compound & space group & functional & remark & energy of mixing from Ag and Fe in the Fm-3m structure [meV/atom] \\
\hline
tetragonal AgFe & P4/mmm, #123 & MACE-MPA-0 (machine-learned potential) & doubtful: the cell and its end members may not have kept one structure & 364.5 \\